Calculated properties

With HSE, we obtain for a S atom occupying an O lattice site in monoclinic zirconia (space group P21/c) (site 4e at 0.43 0.17 0.66) (remark: further charges may be stable) an ε(+2/+4) − Ev of 1.61 eV, an Ec − ε(+2/+4) of 3.64 eV, an ε(0/+2) − Ev of 2.18 eV, an Ec − ε(0/+2) of 3.08 eV, an ε(-2/0) − Ev of 5.25 eV and an Ec − ε(-2/0) of 0.01 eV.
With LDA+U+SOC, we obtain for tetragonal BaPrAlO4 (space group I4mm) a net magnetization of 0.27 Bohr magnetons per atom.
Calculations on orthorhombic MgZn3S2Se2 (space group Fmm2) with r²SCAN yield a lowest zone-centre optic mode frequency (negative when imaginary) of 82.43 cm^-1, an average κL at 300 K of 13.14 W/(m K) and an average κL at 300 K (isotopically pure) of 13.75 W/(m K).
Calculations on monoclinic ErCl3 (erbium chloride) (space group C2/m) with HSE (remark: 4f levels left out) yield a theoretical lowest direct bandgap of 6.16 eV.
Calculations on orthorhombic TaNiP (space group Pnma) with r2SCAN with spin–orbit coupling (remark: The undoped crystal's own electrons and holes change the coefficient by 10 μV/K or more up to 10²¹ per cm³ at 300 K, up to 10²¹ at 600 K and up to 10²¹ at 900 K, and the second set's often at heavier doping and lower temperature too. Those values hang on the overlap, and on giving electrons and holes the same relaxation time. r2SCAN can close a real gap. HSE06 gives these bands no gap) yield a thermopower S (undoped, T = 300 K) of 23 uV/K, a thermopower S (undoped, T = 600 K) of 13 uV/K and a thermopower S (undoped, T = 900 K) of 5 uV/K.
Calculations on C10H8AgN3O2 (space group P2/c) with r2SCAN+rVV10 yield an electric field gradient (EFG) Vzz at silver nuclei of 18.0 ×10²¹ V/m², a ηQ(Ag) of 0.95, an electric field gradient (EFG) Vzz at oxygen nuclei of -19.0 ×10²¹ V/m², a ηQ(O) of 0.55, an abs(CQ) for O of 11.8 MHz and a highest zero-field quadrupole resonance frequency of the O nuclei of 3.35 MHz.
With r²SCAN, we obtain for Sm5Ga3 (space group P4/ncc) an unscreened plasma energy of the conduction electrons of 1.59 eV, a ħω of the lowest plasmon of 13.09 eV, a −Re(ε)/Im(ε) at a wavelength of 633 nm of 0.48, a solar absorptance αs (opaque) of 43 %, a visible light transmission (VLT) through a 10 nm film of 37 % and a hyperbolic spectral bandwidth Δ(ħω) of 0.00 eV.
Calculations on tetragonal Cd2TeSe (space group I-42d) with r2SCAN+rVV10 yield a K/G of 3.42, a longitudinal wave velocity of 3.42 km s⁻¹, a shear wave velocity of 1.57 km s⁻¹, a mean sound speed of 1.77 km s⁻¹, a T_Debye of 167 K and a minimal lattice thermal conductivity (k_min) of 0.37 W/(m K).